At the DFT (LDA) level, triclinic Ca-Sc-Mg-Cu compound CaScMg4Cu4 (space group P-1, No. 2) shows a unit cell volume of 190.2 Å³ and a number of formula units Z of 1.

At the DFT-r2SCAN level, tetragonal barium titanium niobium oxide (Ba2TiNb4O9) (space group P4/mmm, No. 123) shows a volume of the conventional unit cell (16 atoms) of 209.8 Å³.

According to DFT-r2SCAN, orthorhombic barium copper cobalt nitride (Ba2CuCoN2) (space group Fmmm, No. 69) has a conventional cell volume of 976.8 Å³ and a number of atoms in the cell of 48.

According to DFT-r2SCAN, rock-salt CaO (space group Fm-3m) has a unit cell volume (Z = 4) of 111.2 Å³.

At the DFT-r2SCAN level, monoclinic Ca2HgO2I2 (space group C2/m, No. 12) shows a unit cell volume (Z = 2) of 341.4 Å³.

According to AM05, tetragonal Ti-Nb-Ru-Al compound TiNbRu4Al2 (space group P4/mmm, No. 123) has a unit-cell volume (Z = 1) of 111.6 Å³.

According to DFT-r2SCAN, trigonal potassium lithium zinc fluoride (K3LiZn2F9) (space group P-3m1, No. 164) has a volume of the unit cell of 190.5 Å³ and a number of formula units Z of 1.

According to r²SCAN+U, CoMn2F6 (space group P2/m) has a unit-cell volume of 225.2 Å³ and a number of atoms in the cell of 18.

According to DFT-r2SCAN, monoclinic Fe-Pt-Ni compound Fe3Pt4Ni2 (space group C2/m, No. 12) has a volume of the unit cell of 241.2 Å³ and a number of formula units Z of 2.

According to DFT (LDA), orthorhombic Th2Si3S (space group Cmcm, No. 63) has a volume of the unit cell (Z = 4) of 505.7 Å³ and a volume per atom of 21.07 Å³.

According to DFT-r2SCAN, La3Ir4Ga7 (space group C2/m) has a cell volume V of 542.1 Å³, a number of formula units Z of 2 and a volume per atom of 19.36 Å³.

According to rev-vdW-DF2, rock-salt LaP (space group Fm-3m) has a unit-cell volume (8 atoms) of 220.9 Å³.

At the DFT-PBEsol level, tetragonal CdHg3SeTe3 (space group P4/mmm, No. 123) shows a volume of the unit cell of 208.8 Å³ and a number of formula units Z of 1.

According to DFT-r2SCAN, tetragonal potassium thallium lutetium fluoride (KTl2LuF6) (space group I4/m, No. 87) has a volume of the unit cell (20 atoms) of 379.6 Å³.

According to DFT (LDA), rhombohedral carbon (C) (space group R-3m, No. 166) has a unit-cell volume (hexagonal axes, 12 atoms) of 106.2 Å³.

According to DFT-r2SCAN, cubic lithium tantalum telluride (Li3TaTe4) (space group P-43m, No. 215) has a volume of the unit cell of 291.3 Å³ and a number of formula units Z of 1.

According to PET-OMAD-S (machine-learned potential), Ga5N3As2 (space group R3m) has a cell volume (hexagonal axes) of 460.0 Å³ and a number of formula units Z of 3.

At the SevenNet-l3i5 (machine-learned potential) level, cubic elemental manganese (Mn) (space group Pm-3n, No. 223) shows a unit-cell volume (8 atoms) of 88.48 Å³.

At the DFT-PBE level, monoclinic Li-Al compound Li9Al (space group C2/m, No. 12) shows a conventional cell volume (Z = 4) of 737.6 Å³ and a volume per atom of 18.44 Å³.

According to DFT-PBEsol, Lu3AgCu2S6 (space group P31m) has a cell volume V (Z = 1) of 235.8 Å³ and a volume per atom of 19.65 Å³.

At the DFT-r2SCAN level, tetragonal tungsten hemiboride (W2B) (space group I4/mcm, No. 140) shows a unit cell volume of 147.1 Å³ and a number of formula units Z of 4.

According to DFT-PBEsol, tetragonal Mn2GeSe4 (space group I-42m, No. 121) has a conventional cell volume of 334.0 Å³, a number of formula units Z of 2 and a volume per atom of 23.85 Å³.

At the vdW-DF3-opt1 level, monoclinic Sr-Ca-Zn-Sn compound SrCaZn2Sn2 (space group C2/m, No. 12) shows a cell volume V of 302.9 Å³, a number of atoms in the cell of 12 and a volume per atom of 25.24 Å³.

According to r²SCAN+rVV10, monoclinic TaOI2 (space group C2/m, No. 12) has a cell volume (Z = 4) of 429.6 Å³.